First-principles data

co-substituted Pt3In (Pd on 7/15 Pt sites, Pb on 1/5 In sites)
functional: r2SCAN meta-GGA
volume change relative to the constituent elements: -10.37 %
enthalpy of formation: -0.4173 eV/atom
reaction energy for formation from competing phases: 0.0161 eV/atom

ScLi2K3F9 (P-3m1, No. 164)
functional: r2SCAN meta-GGA
energy above the convex hull: 34 meV atom⁻¹
cohesive energy: 4.38 eV atom⁻¹
DOS at E_F: 0.21 per eV per atom
Sommerfeld constant without mass enhancement: 7.5 mJ/(mol K²)
density: 2.93 g/cm3